{"compound": "monoclinic ZrSiAs2", "space_group": "Pm, No. 6", "method": "DFT-r2SCAN", "Bader volume averaged over Zr sites [Å^3]": 13.9, "Bader volume averaged over Si sites [Å^3]": 14.4, "Bader volume averaged over As sites [Å^3]": 23.2}
{"compound": "tetragonal In2MgY2", "space_group": "P4/mbm, No. 127", "method": "DFT-r2SCAN", "Bader volume averaged over Y sites [Å^3]": 19.4, "Bader volume averaged over Mg sites [Å^3]": 12.7, "Bader volume averaged over In sites [Å^3]": 41.5}
{"compound": "Ti2Ni3Pt4", "space_group": "C2/m", "method": "DFT-r2SCAN", "G-modulus [GPa]": 93.1, "Young modulus [GPa]": 246, "ν": 0.32, "volumetric mass density [g/cm^3]": 14.2, "K [GPa]": 230, "universal anisotropy": 0.73}
{"compound": "tetragonal ZnPd2", "space_group": "I4/mmm, No. 139", "method": "r2SCAN with the coupling to phonons", "γ (r2SCAN, with SOC correction if any) [mJ/(mol K²)]": 2.33}
{"compound": "ZrAs2O7", "space_group": "P21", "method": "DFT-r2SCAN", "calculated VBM–CBM gap [eV]": 4.8}
{"compound": "hexagonal Pb3Yb5", "space_group": "P6_3/mcm, No. 193", "system": "Sn at infinite dilution", "method": "DFT-r2SCAN", "remark": "it replaces Pb", "ΔH_soln (at solute saturation) [eV]": 0.04, "volume change [Å³ per solute atom]": -2.6}
{"compound": "Sc4RhIr2", "space_group": "R-3m", "method": "PBEsol with spin–orbit coupling", "plasma energy ħω_p [eV]": 3.4, "vF,rms [×10⁶ m/s]": 0.38, "ω_log [meV]": 17, "coupling-weighted RMS phonon energy [meV]": 21, "EPC constant λ × second moment of the phonon energy ⟨ω²⟩ [meV²]": 110, "phonon energy at which the cumulative electron-phonon coupling λ(ω) reaches half its total [meV]": 18}
{"compound": "orthorhombic Cr3WNb4N4", "space_group": "Amm2, No. 38", "system": "neutral Nb monovacancy (site 2 of 3), 24-atom cell", "method": "DFT-r2SCAN", "average outward relaxation of the first-neighbor shell around the defect [Å]": 0.061, "maximum change in position of a host atom [Å]": 0.092}
{"compound": "monoclinic Zr2HfC2", "space_group": "C2/c, No. 15", "system": "interstitial Al atom", "method": "DFT-r2SCAN", "Eb of one added Al atom [eV]": -2.39, "voltage for inserting one aluminum atom [V]": -0.80, "ΔV on adding one Al atom [Å^3]": 16.4, "net cell magnetic moment change ΔM for one added Al atom [μ_B]": 0.00}
{"compound": "rhombohedral RhCu3O6", "space_group": "R3, No. 146", "method": "DFT-HSE06", "calculated VBM–CBM gap [eV]": 1.1}
{"compound": "tetragonal Cu2Y2O2SeS", "space_group": "P4mm, No. 99", "system": "mobile electrons", "method": "HSE06 with spin–orbit coupling", "thermopower at 600 K for a doping level of 1e+18 cm⁻³ [μV K⁻¹]": -455, "thermopower at 600 K for a doping level of 1e+19 cm⁻³ [μV K⁻¹]": -262, "thermopower at 600 K for a doping level of 1e+20 cm⁻³ [μV K⁻¹]": -106}
{"compound": "monoclinic Au2Cu5Pt2", "space_group": "C2/m, No. 12", "method": "DFT-r2SCAN", "average imaginary part of the interband relative permittivity (800–2500 nm)": 34}
{"compound": "orthorhombic Ga4As2S3", "space_group": "Cmc2_1, No. 36", "method": "r2SCAN+rVV10", "net spin moment [μ_B/atom]": 0.0}
{"compound": "monoclinic Ga2Cu2Te3S", "space_group": "C2, No. 5", "method": "GW (G₀W₀@r2SCAN)", "QP weight at the VBM": 0.73, "spectral weight of the quasiparticle peak at the CBM": 0.78}
{"compound": "chalcopyrite ZnSiAs2", "system": "(101) surface", "method": "DFT-r2SCAN", "surface energy γ [J/m^2]": 0.8}
{"compound": "monoclinic AuPd", "space_group": "P2/m, No. 10", "method": "DFT-r2SCAN", "mean Bader effective charge QB of Pd [e]": 0.08, "mean Bader effective charge QB of Au [e]": -0.08}
{"compound": "orthorhombic AlNbTa14", "space_group": "Cmmm, No. 65", "method": "DFT-r2SCAN", "Ta 5d PDOS per atom integrated over occupied states": 4.0, "EF-referenced center of mass of the occupied Ta 5d partial DOS [eV]": -1.78, "Nb 4d PDOS per atom integrated over occupied states": 4.4, "EF-referenced center of mass of the occupied Nb 4d partial DOS [eV]": -1.70, "Al 3p PDOS per atom integrated over occupied states": 2.5, "EF-referenced center of mass of the occupied Al 3p partial DOS [eV]": -2.77}
{"compound": "tetragonal In3RuY4", "space_group": "P4/mmm, No. 123", "method": "DFT-r2SCAN", "remark": "metallic, and in good metals electrons carry most of the heat", "ratio of bulk modulus to shear modulus": 2.65, "speed of sound (longitudinal) [km s⁻¹]": 4.00, "shear-wave speed cs [km s⁻¹]": 2.01, "Debye velocity [km s⁻¹]": 2.25, "Debye temperature θD [K]": 230, "theoretical minimum κL [W/(m·K)]": 0.53}
{"compound": "trigonal NbNiTe", "space_group": "P3m1, No. 156", "system": "on the lattice of NiSbTe", "method": "BEEF-vdW", "min. optical phonon freq. at Γ (imag. as negative) [1/cm]": 126.7}
{"compound": "rhombohedral La4C2Se", "space_group": "R-3m, No. 166", "method": "r2SCAN+rVV10", "average imaginary part of the interband relative permittivity (800–2500 nm)": 8.4}
{"compound": "monoclinic Zn2Cu4La3", "space_group": "C2/m, No. 12", "method": "DFT-r2SCAN", "Zn 3d PDOS per atom integrated over occupied states": 9.9, "EF-referenced center of mass of the occupied Zn 3d partial DOS [eV]": -7.47}
{"compound": "monoclinic PtIrLa3", "space_group": "C2/m, No. 12", "method": "DFT-r2SCAN", "CIE L*": 68, "CIE 1976 a* coordinate": 7, "colour coordinate b*": -1, "chroma in the CIE L*a*b* colour space": 7}
{"compound": "trigonal Cd3BeMg2Te6", "space_group": "P3m1, No. 156", "system": "-0.5% biaxial strain in the (0001) plane", "method": "mBJ", "electron effective mass [mₑ]": 0.20}
{"compound": "half-Heusler SnPtTh", "method": "DFT-r2SCAN", "rms vibrational amplitude of thorium along a single axis at T = 0 K [Å]": 0.028, "rms vibrational amplitude of platinum along a single axis at T = 0 K [Å]": 0.034, "rms vibrational amplitude of tin along a single axis at T = 0 K [Å]": 0.036}
{"compound": "tetragonal ZnLa2BaS5", "space_group": "I4/mcm, No. 140", "system": "at 600 K", "method": "DFT-r2SCAN", "3rd-order/2nd-order force ratio in percent for thermal displacements with classical statistics": 25, "four-phonon share of heat-carrying phonon scattering in per cent": 15, "tunnelling contribution as a percentage of thermal conductivity": 36}
{"compound": "SrCr2SnO6", "space_group": "R3", "method": "r2SCAN+U", "G-modulus [GPa]": 89.6, "Young modulus [GPa]": 229, "ν": 0.28, "volumetric mass density [g/cm^3]": 5.87, "K [GPa]": 167, "universal anisotropy": 0.10}
{"compound": "orthorhombic Al4Bi2O9", "space_group": "Pbam, No. 55", "system": "F atom occupying an O lattice site, site 4g at 0.14 0.07 0, in the growth that favours it most", "method": "r2SCAN with HSE06 band edges", "remark": "further charges may be stable", "formation energy at the VBM for charge state +1 [eV]": -1.90, "formation energy at the VBM for charge state 0 [eV]": 1.64, "formation energy at the VBM for charge state -1 [eV]": 5.97}
{"compound": "orthorhombic VMnLiO4", "space_group": "Cmcm, No. 63", "method": "DFT-HSE06", "calculated direct gap Eg^dir [eV]": 3.62}
{"compound": "rhombohedral HfAlLaSrO6", "space_group": "R3, No. 146", "system": "interstitial Ag atom", "method": "r2SCAN, against HSE06's band edges", "donor transition level below the conduction band minimum [eV]": 1.74, "acceptor transition level relative to the valence band maximum [eV]": 4.37, "ionisation energy of the defect's deepest level with respect to the closer band edge [eV]": 1.74}
{"compound": "Mg2Ag6In", "space_group": "P42/mnm", "method": "DFT-r2SCAN", "magnitude of the In quadrupole coupling constant [MHz]": 38.2, "max. NQR freq. (In) [MHz]": 6.10}
{"compound": "tetragonal HfYSb", "space_group": "P4/nmm, No. 129", "method": "WC", "min. optical phonon freq. at Γ (imag. as negative) [1/cm]": 85.74}
{"compound": "orthorhombic SnBa2TeSe5", "space_group": "Cmc2_1, No. 36", "system": "119Sn Mössbauer resonance", "method": "r2SCAN+rVV10", "Sn IS vs. CaSnO3 or SnO2 [mm/s]": 2.18, "quadrupole splitting ΔEQ of Sn [mm/s]": 0.68, "EFG tensor eigenvalue Vzz for Sn [×10²¹ V/m²]": -7.25, "EFG asymmetry parameter η at the Sn site": 0.91}